Simulation summary

Calculations on Co2Rh3Pt2 (space group C2/m) with DFT-r2SCAN yield an average Co-site bond length (12 nearest neighbors) of 2.664 Å.